DFT results

Q: What does r2SCAN meta-GGA give for the Cl-Cl pair (ClTe–ClTe) in cubic ZnTe (remark: the host may rearrange around Cl_Te–Cl_Te(0))?
A: The (2+/0) CTL above the VBM is 0.93 eV.

Task: estimate the r²SCAN with HSE06 band edges result for a missing O atom (VO) in monoclinic ZnTi(BO₃)₂ (P2₁/c) (Wyck. 4e, frac. coords [0.06, 0.67, 0.9]) (remark: further charges may be stable).
Answer: (2+/+) CTL above the VBM 3.46 eV, (2+/+) CTL below the CBM 0.93 eV, (+/0) CTL above the VBM 3.50 eV and donor ionization energy (+/0) 0.89 eV

Q: What does PBE0 give for F on O's site next to La on Al's site in alpha-Al2O3 (R-3c) (remark: some electrons of F_O–La_Al(-2) may be the host's own)?
A: The (-/2-) CTL above the VBM is 7.83 eV.

Task: estimate the r²SCAN+rVV10 with HSE06 band edges result for a Sb substitutional on Se (SbSe) in orthorhombic In₄Se₃ (Pnnm) (Wyckoff site 4g, x = 0.35, y = 0.1, z = 0).
Answer: acceptor ionization energy (0/-) 0.01 eV and (0/-) CTL below the CBM 0.59 eV

Task: estimate the HSE06 hybrid DFT result for the S-Al pair (SSi–AlSi) in diamond cubic Si (remark: at or just beyond a band edge in HSE06).
Answer: acceptor ionization energy (0/-) 1.23 eV and (0/-) CTL below the CBM -0.09 eV

Task: estimate the HSE06 hybrid DFT result for a H interstitial defect (Hᵢ) in triclinic ZnIn₂Se₂S₂ (P1) (remark: further charges may be stable).
Answer: (+/-) CTL above the VBM 2.09 eV and (+/-) CTL below the CBM 0.09 eV

Q: What does HSE06 hybrid DFT give for the Si-N pair (SiC–NC) in 4H-SiC (P6₃mc)?
A: The (+/-) CTL above the VBM is 3.10 eV and the (+/-) CTL below the CBM is 0.04 eV.

Q: What does HSE06 hybrid DFT give for the vacancy-C pair (VSi–CSi) in alpha-quartz SiO₂ (P3₂21) (remark: C_Si–v_Si(0) may not be converged; the host may rearrange around C_Si–v_Si(-1); C_Si–v_Si can rearrange into a lower defect)?
A: The acceptor ionization energy (0/-) is 3.93 eV and the (0/-) CTL below the CBM is 3.85 eV.

Q: What does r²SCAN with HSE06 band edges give for O vacancy in La(CO3)F (P-62m) (site 3g at 0.42 0 0.5) (remark: The perfect crystal gains by a distortion that a defect or a carrier set off in another calculation, so it is probably unstable at 0 K, and these numbers are for the undistorted form)?
A: The (-/2-) CTL above the VBM is 5.84 eV and the (-/2-) CTL below the CBM is 1.00 eV.

Task: estimate the DD-RSH-CAM result for a missing O atom (VO) in cubic Tm₂Ti₂O₇ (Fd-3m) (site (0.42, 0.12, 0.12), multiplicity 48, Wyckoff letter f) (remark: further charges may be stable; 4f levels left out).
Answer: (2+/0) CTL above the VBM 4.47 eV and (2+/0) CTL below the CBM 0.98 eV

Task: estimate the HSE06 hybrid DFT result for Sn on In's site in AgBi2InS5 (Cmc21).
Answer: (+/-) CTL above the VBM 1.07 eV and (+/-) CTL below the CBM 0.79 eV

Q: What does DD-RSH-CAM give for antisite Sr on the Ca sublattice (SrCa) in tetragonal Sr₂CaWO₆ (I4/m) (remark: The perfect crystal gains by a distortion that a defect or a carrier set off in another calculation, so it is probably unstable at 0 K, and these numbers are for the undistorted form)?
A: The (2+/+) CTL above the VBM is 1.72 eV, the (2+/+) CTL below the CBM is 4.17 eV, the (+/0) CTL above the VBM is 2.21 eV and the donor ionization energy (+/0) is 3.68 eV.

Q: What does DD-RSH-CAM give for an Ir substitutional on Ti (IrTi) in rutile TiO₂ (remark: further charges may be stable)?
A: The acceptor ionization energy (0/-) is 2.08 eV and the (0/-) CTL below the CBM is 1.99 eV.

Q: What does DD-RSH-CAM give for antisite S on the Hg sublattice (SHg) in orthorhombic HgCd₂S₃ (Cmc2₁)?
A: The (-/2-) CTL above the VBM is 1.95 eV and the (-/2-) CTL below the CBM is 0.11 eV.

Task: estimate the HSE06 hybrid DFT result for Sn on Bi's site in Bi2CuSbO6 (P21/c).
Answer: (+/-) CTL above the VBM 1.41 eV and (+/-) CTL below the CBM 1.46 eV

Q: What does HSE06 hybrid DFT give for a vacancy of O next to interstitial H in rutile GeO2 (P42/mnm) (remark: the atom fills the vacancy; at or just beyond a band edge in HSE06)?
A: The (+/-) CTL above the VBM is 4.02 eV and the (+/-) CTL below the CBM is -0.28 eV.

Q: What does r²SCAN+rVV10 with HSE06 band edges give for a F substitutional on S (FS) in orthorhombic Ba₂TiS₄ (Pnma) (Wyckoff 4c, x = 0.19, y = 0.25, z = 0.4) (remark: further charges may be stable)?
A: The (+/0) CTL above the VBM is 2.40 eV and the donor ionization energy (+/0) is 0.56 eV.

Task: estimate the r²SCAN+rVV10 with HSE06 band edges result for an As substitutional on S (AsS) in rhombohedral Tl₃SbS₃ (R3m) (remark: further charges may be stable).
Answer: (2+/+) CTL above the VBM 0.29 eV, (2+/+) CTL below the CBM 1.64 eV, (+/-) CTL above the VBM 0.78 eV and (+/-) CTL below the CBM 1.15 eV

Q: What does r2SCAN meta-GGA give for an Os substitutional on Hf (OsHf) in glassy Hf₂Si₂N₂O₅ (avg. over sites) (remark: the same calculation in HSE06 failed its lab check in oxides; a learned potential made the glass)?
A: The (2+/+) CTL above the VBM is 0.70 eV, the (+/0) CTL above the VBM is 1.39 eV, the acceptor ionization energy (0/-) is 1.84 eV, the (-/2-) CTL above the VBM is 2.41 eV, the (2+/0) CTL above the VBM is 1.05 eV and the (0/2-) CTL above the VBM is 2.13 eV.

Q: What does r²SCAN with HSE06 band edges give for a missing Sc atom (VSc) in orthorhombic Sc₂SeS₂ (Immm) (remark: further charges may be stable)?
A: The (3+/+) CTL above the VBM is 0.32 eV, the (3+/+) CTL below the CBM is 1.81 eV, the (+/3-) CTL above the VBM is 0.74 eV and the (+/3-) CTL below the CBM is 1.39 eV.

Task: estimate the HSE06 hybrid DFT result for antisite Al on the Ti sublattice (AlTi) in monoclinic Al₄TiO₈ (C2/m) (remark: further charges may be stable).
Answer: (+/0) CTL above the VBM 0.50 eV, donor ionization energy (+/0) 3.68 eV, acceptor ionization energy (0/-) 1.04 eV and (0/-) CTL below the CBM 3.14 eV

Task: estimate the r²SCAN with HSE06 band edges result for a La substitutional on Sr (LaSr) in trigonal SrZn₂As₂ (P-3m1).
Answer: (+/0) CTL above the VBM 1.14 eV and donor ionization energy (+/0) 0.01 eV

Task: estimate the r2SCAN meta-GGA result for the Sr-Sc pair (SrHf–ScHf) in ordered Hf₀.₅Zr₀.₅O₂ (Pc) (compositionally ordered alloy).
Answer: acceptor ionization energy (0/-) 0.22 eV and (-/3-) CTL above the VBM 0.77 eV

Task: estimate the HSE06 hybrid DFT result for a N substitutional on Te (NTe) in rhombohedral TlBiTe₂ (R-3m).
Answer: acceptor ionization energy (0/-) 0.00 eV and (0/-) CTL below the CBM 0.67 eV

Task: estimate the HSE06 hybrid DFT result for antisite Ag on the Ga sublattice (AgGa) in alpha-AgGaO₂ (R-3m).
Answer: (+/0) CTL above the VBM 0.06 eV, donor ionization energy (+/0) 1.96 eV, acceptor ionization energy (0/-) 1.24 eV and (0/-) CTL below the CBM 0.77 eV

Q: What does r²SCAN with HSE06 band edges give for O vacancy in Pb2(SO4)F2 (C2/c) (site 8f at -0.01 0.26 0.61) (remark: further charges may be stable)?
A: The (2+/0) CTL above the VBM is 1.47 eV and the (2+/0) CTL below the CBM is 3.58 eV.

Task: estimate the r²SCAN with HSE06 band edges result for As vacancy in Ba3(BO3)As (P63/mmc) (remark: further charges may be stable).
Answer: (2+/+) CTL above the VBM 0.85 eV, (2+/+) CTL below the CBM 1.45 eV, (+/0) CTL above the VBM 2.23 eV and donor ionization energy (+/0) 0.06 eV

Task: estimate the r²SCAN with HSE06 band edges result for a H self-interstitial (Hᵢ) in hexagonal Cs₃B₆H₁₂Se₄Br (P6₃mc).
Answer: (+/-) CTL above the VBM 2.40 eV and (+/-) CTL below the CBM 3.22 eV

Q: What does r2SCAN meta-GGA give for a Mg substitutional on Zn (MgZn) in glassy ZnSnO₃ (avg. over sites) (remark: the same calculation in HSE06 failed its lab check; a learned potential made the glass)?
A: The (+/0) CTL above the VBM is -0.05 eV.

Task: estimate the r²SCAN+rVV10 with HSE06 band edges result for an Al substitutional on Ge (AlGe) in cubic K₄GeSe₄ (P-43n) (Wyckoff 6c, x = 0.25, y = 0.5, z = 0).
Answer: (+/0) CTL above the VBM 0.51 eV, donor ionization energy (+/0) 2.72 eV, acceptor ionization energy (0/-) 0.98 eV and (0/-) CTL below the CBM 2.25 eV

Task: estimate the HSE06 hybrid DFT result for a H interstitial defect (Hᵢ) in orthorhombic ordered Mg₀.₅Cd₀.₅Te (Pmc2₁).
Answer: (+/-) CTL above the VBM 1.34 eV and (+/-) CTL below the CBM 1.08 eV

Q: What does r²SCAN with HSE06 band edges give for a Sm substitutional on Hg (SmHg) in tetragonal ordered Mg₀.₅Hg₀.₂₅Cd₀.₂₅S (I-42m) (remark: 4f levels left out)?
A: The (+/0) CTL above the VBM is 2.55 eV and the donor ionization energy (+/0) is 0.04 eV.